DFT results

Compound & Symmetry & Method & Remark & Result & experimental value \\
\hline
Ba$_{3}$LuB$_{9}$O$_{18}$ & P6$_{3}$/m & r2SCAN meta-GGA & - & energy above the hull (EAH) 3 meV per atom; E$_{coh}$ per atom 6.72 eV/atom; crystal density 4.30 g/cm3 & - \\
PbGd2Si2S8 & Cc & r2SCAN meta-GGA & - & energy above the hull (EAH) 0.0 meV per atom; E$_{coh}$ per atom 4.77 eV/atom; crystal density 4.58 g/cm3; DFT+SOC formation energy -1.378 eV/atom & PbGd2Si2S8 (R-3c): density = 4.663 g/cm³ (powder, calculated from lattice parameters) \\
NaPu2F7 & R-3m & r2SCAN+U & - & energy above the hull (EAH) 64 meV per atom; crystal density 6.75 g/cm3 & - \\
V6O7F5 & P1 & r2SCAN+U & - & energy above the hull (EAH) 24 meV per atom; crystal density 4.39 g/cm3 & - \\
Ca$_{2}$PuRuO$_{6}$ & P2$_{1}$/c & r2SCAN+U & - & energy above the hull (EAH) 69 meV per atom; crystal density 6.69 g/cm3 & - \\
Rb$_{4}$AgPu$_{3}$O$_{12}$ & Im-3m & r2SCAN meta-GGA & - & energy above the hull (EAH) 0.0 meV per atom; E$_{coh}$ per atom 4.81 eV/atom; crystal density 7.08 g/cm3; DFT+SOC formation energy -2.399 eV/atom & - \\
Sc$_{4}$N$_{2}$Se$_{3}$ & C2/m & r2SCAN meta-GGA & - & energy above the hull (EAH) 75 meV per atom; E$_{coh}$ per atom 5.68 eV/atom; crystal density 4.30 g/cm3 & - \\
C$_{5}$H$_{6}$AgNO$_{3}$ & P2$_{1}$/c & r2SCAN+rVV10 & - & energy above the hull (EAH) 188 meV per atom; E$_{coh}$ per atom 4.76 eV/atom; crystal density 2.69 g/cm3 & - \\
Cs$_{6}$Br$_{2}$ClF$_{3}$ & C2/m & r2SCAN+rVV10 & - & energy above the hull (EAH) 56 meV per atom; E$_{coh}$ per atom 3.45 eV/atom; crystal density 4.24 g/cm3 & - \\
C$_{13}$H$_{13}$ClN$_{4}$O & P-1 & r2SCAN+rVV10 & - & energy above the hull (EAH) 241 meV per atom; E$_{coh}$ per atom 4.92 eV/atom; crystal density 1.52 g/cm3 & - \\
GeVO(PO4) & P-1 & r2SCAN+U & - & energy above the hull (EAH) 45 meV per atom; crystal density 3.90 g/cm3 & - \\
LaC$_{2}$BrO$_{6}$ & C2/c & r2SCAN meta-GGA & - & energy above the hull (EAH) 63 meV per atom; E$_{coh}$ per atom 5.61 eV/atom; crystal density 3.84 g/cm3 & - \\
C$_{2}$H$_{4}$O & P2$_{1}$/c & r2SCAN+rVV10 & - & energy above the hull (EAH) 363 meV per atom; E$_{coh}$ per atom 4.13 eV/atom; crystal density 1.27 g/cm3 & - \\
Y$_{2}$Ge$_{2}$O$_{7}$ & C2/m & r2SCAN meta-GGA & - & energy above the hull (EAH) 23 meV per atom; E$_{coh}$ per atom 6.09 eV/atom; crystal density 4.66 g/cm3 & - \\
PbBiO(PO$_{4}$) & P-1 & r2SCAN meta-GGA & - & energy above the hull (EAH) 0.0 meV per atom; E$_{coh}$ per atom 4.76 eV/atom; crystal density 7.17 g/cm3; DFT+SOC formation energy -1.825 eV/atom & - \\
CrP$_{3}$O$_{9}$ & C2/c & r2SCAN+U & - & energy above the hull (EAH) 11 meV per atom; crystal density 3.01 g/cm3 & - \\
Al$_{2}$(HPO$_{3}$)$_{3}$ & P6$_{3}$/m & r2SCAN meta-GGA & - & energy above the hull (EAH) 0.0 meV per atom; E$_{coh}$ per atom 5.17 eV/atom; crystal density 2.56 g/cm3 & - \\
K$_{3}$NaCr$_{2}$O$_{8}$ & C2/c & r2SCAN meta-GGA & - & energy above the hull (EAH) 0.0 meV per atom; E$_{coh}$ per atom 4.52 eV/atom; crystal density 2.82 g/cm3 & K3NaCr2O8 (hexagonal, P-3m1): density = 2.767 g/cm³ \\
CeBr$_{3}$Cl & C2/m & r2SCAN+rVV10 & - & energy above the hull (EAH) 39 meV per atom; E$_{coh}$ per atom 3.89 eV/atom; crystal density 4.23 g/cm3 & - \\
Ca$_{2}$PbCoCl$_{8}$ & P2/m & r2SCAN+U+rVV10 & - & energy above the hull (EAH) 57 meV per atom; crystal density 3.31 g/cm3; DFT+SOC formation energy -1.896 eV/atom & - \\
Ba$_{2}$PrRuO$_{6}$ & Fm-3m & r2SCAN meta-GGA & 4f levels left out & energy above the hull (EAH) 0.0 meV per atom; crystal density 6.50 g/cm3; total magnetic moment μ$_{tot}$ excluding 4f electrons 0.00 μB per formula unit & - \\
Rb$_{2}$NaHgCl$_{5}$ & Cmc2$_{1}$ & r2SCAN+rVV10 & - & energy above the hull (EAH) 50 meV per atom; E$_{coh}$ per atom 2.88 eV/atom; crystal density 3.70 g/cm3; DFT+SOC formation energy -1.754 eV/atom & - \\
C$_{9}$H$_{11}$N$_{3}$O$_{2}$S & P-1 & r2SCAN+rVV10 & - & energy above the hull (EAH) 239 meV per atom; E$_{coh}$ per atom 4.72 eV/atom; crystal density 1.53 g/cm3 & - \\
MnAlF$_{5}$ & C2/c & r2SCAN+U & - & energy above the hull (EAH) 13 meV per atom; crystal density 3.50 g/cm3 & MnAlF5 (Ama2): density = 3.52 g/cm³ (pycnometry) \\